Computed values

At the DFT (LDA) level, YNp3H8 (space group Pm-3m) shows a unit cell volume (12 atoms) of 133.7 Å³. According to EAM (force field), TiAgAl (space group P6_3/mmc) (remark: doubtful: it relaxed to a cell whose proportions differ from the given one's by over 8%) has a unit cell volume (6 atoms) of 108.0 Å³. At the AM05 level, NiSi2P3 (space group Cc) shows a unit cell volume of 411.1 Å³ and a number of atoms in the cell of 24. At the DFT (r2SCAN) level, Sr2PdSn2O8 (space group C2/m) shows a unit cell volume of 377.0 Å³ and a number of atoms in the cell of 26. At the DFT (r2SCAN) level, L12 ErAl3 shows a unit cell volume of 74.44 Å³ and a number of atoms in the cell of 4. According to DFT (r2SCAN), VRu2Rh5 (space group Fmm2) has a unit cell volume of 433.0 Å³ and a number of formula units Z of 4. According to hybrid DFT (HSE06), Ba2MgO3 (space group C2/c) has a unit cell volume (48 atoms) of 846.7 Å³. According to DFT (PBE), Zn2Pt3O8 (space group R-3m) has a unit cell volume (hexagonal axes) of 470.7 Å³, a number of atoms in the cell of 39 and a volume per atom of 12.07 Å³.